First-principles data

* BaAl2O4 [C2]: SCAN+rVV10 (remark: doubtful) conventional cell volume (28 atoms) 412.2 Å³
* Na2Li4S3 [I4/mmm]: vdW-DF3-opt2 conventional cell volume 297.5 Å³, number of atoms in the cell 18